First-principles data

We ran DFT (PBEsol) on monoclinic Y₂O₃ (C2/m) and found that its unit cell volume (Z = 6) is 404.5 Å³. We ran r2SCAN meta-GGA on TbIrSi₃ (I4mm) and found that its unit cell volume (10 atoms) is 170.5 Å³.